compound  space group  case  method  remark  result
monoclinic Ag2IF·H2O  P21  p-type conduction  r2SCAN + SOC  -  S (600 K, doping 1e+18 cm⁻³) 631 μV/K; S (600 K, doping 1e+19 cm⁻³) 433 μV/K; S (600 K, doping 1e+20 cm⁻³) 241 μV/K; S (600 K, doping 1e+21 cm⁻³) 80 μV/K
monoclinic AgHgSbSe2  P21/m  p-type conduction  HSE06 + SOC  -  S (600 K, doping 1e+19 cm⁻³) 231 μV/K; S (600 K, doping 1e+20 cm⁻³) 112 μV/K; S (600 K, doping 1e+21 cm⁻³) 69 μV/K
monoclinic MgWO4  P2/c  electron carriers  HSE06 + SOC  -  S (600 K, doping 1e+18 cm⁻³) -737 μV/K; S (600 K, doping 1e+19 cm⁻³) -539 μV/K; S (600 K, doping 1e+20 cm⁻³) -342 μV/K; S (600 K, doping 1e+21 cm⁻³) -157 μV/K
monoclinic CoSi3P3  P21  p-type conduction  r2SCAN + SOC  The undoped crystal's own electrons and holes change the coefficient by 10 μV/K or more up to 10¹⁸ per cm³ at 900 K, and the second set's often at heavier doping and lower temperature too. Those values hang on the gap, and on giving electrons and holes the same relaxation time. r2SCAN usually makes a gap too narrow  S (600 K, doping 1e+18 cm⁻³) 735 μV/K; S (600 K, doping 1e+19 cm⁻³) 536 μV/K; S (600 K, doping 1e+20 cm⁻³) 339 μV/K; S (600 K, doping 1e+21 cm⁻³) 146 μV/K
orthorhombic AgTaO(SeO3)2  Cmcm  electron carriers  HSE06 + SOC  -  S (600 K, doping 1e+18 cm⁻³) -709 μV/K; S (600 K, doping 1e+19 cm⁻³) -511 μV/K; S (600 K, doping 1e+20 cm⁻³) -313 μV/K; S (600 K, doping 1e+21 cm⁻³) -127 μV/K
orthorhombic CuInTiS4  Imma  p-type conduction  r2SCAN + SOC  The undoped crystal's own electrons and holes change the coefficient by 10 μV/K or more up to 10¹⁹ per cm³ at 300 K, up to 10²⁰ at 600 K and up to 10²¹ at 900 K, and the second set's often at heavier doping and lower temperature too. Those values hang on the gap, and on giving electrons and holes the same relaxation time. r2SCAN can close a real gap. HSE06 gives these bands a gap of 0.58 eV  S (600 K, doping 1e+18 cm⁻³) 17 μV/K; S (600 K, doping 1e+19 cm⁻³) 40 μV/K; S (600 K, doping 1e+20 cm⁻³) 163 μV/K; S (600 K, doping 1e+21 cm⁻³) 123 μV/K
orthorhombic Mg3Se2S  Immm  electron carriers  r2SCAN + SOC  -  S (600 K, doping 1e+18 cm⁻³) -536 μV/K; S (600 K, doping 1e+19 cm⁻³) -339 μV/K; S (600 K, doping 1e+20 cm⁻³) -157 μV/K; S (600 K, doping 1e+21 cm⁻³) -44 μV/K
Ni2In-type CaF2  P63/mmc  p-type conduction  r2SCAN + SOC  -  S (600 K, doping 1e+18 cm⁻³) 782 μV/K; S (600 K, doping 1e+19 cm⁻³) 584 μV/K; S (600 K, doping 1e+20 cm⁻³) 388 μV/K; S (600 K, doping 1e+21 cm⁻³) 204 μV/K
C5H12CuIN2S  P-1  electrons  r2SCAN + SOC  -  S (600 K, doping 1e+18 cm⁻³) -717 μV/K; S (600 K, doping 1e+19 cm⁻³) -519 μV/K; S (600 K, doping 1e+20 cm⁻³) -321 μV/K; S (600 K, doping 1e+21 cm⁻³) -130 μV/K
triclinic Ca2V2O7  P-1  electron carriers  r2SCAN + SOC  The electrons are so heavy that they may hop rather than move in bands, which the calculation assumes  S (600 K, doping 1e+18 cm⁻³) -848 μV/K; S (600 K, doping 1e+19 cm⁻³) -650 μV/K; S (600 K, doping 1e+20 cm⁻³) -452 μV/K; S (600 K, doping 1e+21 cm⁻³) -255 μV/K
SbB2O4F  P32  holes  r2SCAN + SOC  -  S (600 K, doping 1e+18 cm⁻³) 752 μV/K; S (600 K, doping 1e+19 cm⁻³) 554 μV/K; S (600 K, doping 1e+20 cm⁻³) 357 μV/K; S (600 K, doping 1e+21 cm⁻³) 169 μV/K
AgGeBO4  I-4  holes  r2SCAN + SOC  -  S (600 K, doping 1e+18 cm⁻³) 834 μV/K; S (600 K, doping 1e+19 cm⁻³) 636 μV/K; S (600 K, doping 1e+20 cm⁻³) 438 μV/K; S (600 K, doping 1e+21 cm⁻³) 240 μV/K
Ag5AsSe4  P1  holes  HSE06 + SOC  -  S (600 K, doping 1e+18 cm⁻³) 623 μV/K; S (600 K, doping 1e+19 cm⁻³) 425 μV/K; S (600 K, doping 1e+20 cm⁻³) 234 μV/K; S (600 K, doping 1e+21 cm⁻³) 79 μV/K
perovskite NaZnF3  -  p-type conduction  r2SCAN + SOC  -  S (600 K, doping 1e+18 cm⁻³) 808 μV/K; S (600 K, doping 1e+19 cm⁻³) 609 μV/K; S (600 K, doping 1e+20 cm⁻³) 411 μV/K; S (600 K, doping 1e+21 cm⁻³) 213 μV/K
Zr3SiO8  I-42m  holes  HSE06 + SOC  -  S (600 K, doping 1e+18 cm⁻³) 817 μV/K; S (600 K, doping 1e+19 cm⁻³) 619 μV/K; S (600 K, doping 1e+20 cm⁻³) 421 μV/K; S (600 K, doping 1e+21 cm⁻³) 229 μV/K
trigonal MgZnSeS  P3m1  electron carriers  r2SCAN + SOC  -  S (600 K, doping 1e+18 cm⁻³) -383 μV/K; S (600 K, doping 1e+19 cm⁻³) -196 μV/K; S (600 K, doping 1e+20 cm⁻³) -63 μV/K
tetragonal HfGeSe  P4/nmm  electron carriers  HSE06 + SOC  -  S (600 K, doping 1e+19 cm⁻³) 17 μV/K; S (600 K, doping 1e+20 cm⁻³) -4 μV/K; S (600 K, doping 1e+21 cm⁻³) -67 μV/K
trigonal La6Ge3S14  P3  p-type conduction  r2SCAN + SOC  -  S (600 K, doping 1e+18 cm⁻³) 655 μV/K; S (600 K, doping 1e+19 cm⁻³) 456 μV/K; S (600 K, doping 1e+20 cm⁻³) 256 μV/K; S (600 K, doping 1e+21 cm⁻³) 39 μV/K
triclinic Sb2S3  P-1  electron carriers  r2SCAN + SOC  -  S (600 K, doping 1e+18 cm⁻³) -573 μV/K; S (600 K, doping 1e+19 cm⁻³) -376 μV/K; S (600 K, doping 1e+20 cm⁻³) -193 μV/K; S (600 K, doping 1e+21 cm⁻³) -65 μV/K
Sc4SeS5  C2/m  holes  r2SCAN + SOC  The undoped crystal's own electrons and holes change the coefficient by 10 μV/K or more up to 10¹⁹ per cm³ at 600 K and up to 10²⁰ at 900 K, and the second set's often at heavier doping and lower temperature too. Those values, of which some even have their sign reversed, hang on the gap, and on giving electrons and holes the same relaxation time. r2SCAN usually makes a gap too narrow. HSE06 gives these bands a gap of 0.95 eV  S (600 K, doping 1e+18 cm⁻³) -86 μV/K; S (600 K, doping 1e+19 cm⁻³) 364 μV/K; S (600 K, doping 1e+20 cm⁻³) 269 μV/K; S (600 K, doping 1e+21 cm⁻³) 111 μV/K
orthorhombic TeO3  Pnma  electron carriers  HSE06 + SOC  -  S (600 K, doping 1e+18 cm⁻³) -519 μV/K; S (600 K, doping 1e+19 cm⁻³) -323 μV/K; S (600 K, doping 1e+20 cm⁻³) -145 μV/K
rhombohedral SrTi(BO3)2  R-3  electron carriers  HSE06 + SOC  -  S (600 K, doping 1e+18 cm⁻³) -794 μV/K; S (600 K, doping 1e+19 cm⁻³) -595 μV/K; S (600 K, doping 1e+20 cm⁻³) -398 μV/K; S (600 K, doping 1e+21 cm⁻³) -212 μV/K
usovite (Ba2CaMgAl2F14)  -  electron carriers  r2SCAN + SOC  -  S (600 K, doping 1e+18 cm⁻³) -500 μV/K; S (600 K, doping 1e+19 cm⁻³) -304 μV/K; S (600 K, doping 1e+20 cm⁻³) -129 μV/K
monoclinic Ca2PtSnO6  P21/c  p-type conduction  r2SCAN + SOC  -  S (600 K, doping 1e+18 cm⁻³) 688 μV/K; S (600 K, doping 1e+19 cm⁻³) 491 μV/K; S (600 K, doping 1e+20 cm⁻³) 296 μV/K; S (600 K, doping 1e+21 cm⁻³) 125 μV/K